Calculated properties

Formula	Symmetry	System	Theory	Remark	Result	experimental value
Ag$_{6}$HfF$_{12}$	R$\bar{3}$, No. 148	-	r2SCAN	-	E_above_hull 28 meV atom⁻¹; cohesive energy 3.77 eV/atom; density of states at the Fermi energy 0.46 per eV per atom; γ$_{band}$ 20.5 mJ/(mol K²); D$_{calc}$ 6.03 g/cm³; E$_{form}$ (SOC) -1.971 eV/atom	-
FeB-type TiSi	Pnma, No. 62	+1% (001) biaxial strain	PBEsol+DMFT	-	electronic specific-heat coefficient γ 1.282 mJ/(mol K²)	-
SrNb$_{2}$O$_{6}$	P2$_{1}$/c, No. 14	-	r2SCAN, harmonic, at constant volume	-	C$_{V}$(298 K) from r2SCAN harmonic phonons 171.9 J/(mol K)	heat capacity = 170.2 J/(mol K) (298.15 K)
ordered Ga$_{0.5}$Al$_{0.5}$Sb	R3m, No. 160	-	PBEsol	doubtful: differences from other cells or methods may come from unequal k-meshes, smearings or other settings	mean linear thermal expansivity at 300 K 5.624 ×10⁻⁶ K⁻¹; linear thermal expansivity normal to the c-axis at 300 K 5.541 ×10⁻⁶ K⁻¹; c-axis coefficient of thermal expansion (CTE) at 300 K 5.790 ×10⁻⁶ K⁻¹; mode-averaged Grüneisen parameter at T = 300 K 0.668; entropy at 298.15 K 71.50 J/(mol K)	-